First-principles data

We ran BEEF-vdW on trigonal BaCaAg2As2 (space group P-3m1) and found that its cell volume is 155.9 Å³, its number of formula units Z is 1 and its volume per atom is 25.98 Å³.